| Crystal | Space group | Method | Mass that the first step takes up as O2 [%] |
|---|---|---|---|
| Cu$_{6}$GeWS$_{8}$ | F$\bar{4}$3m | r2SCAN meta-GGA | 2.7 |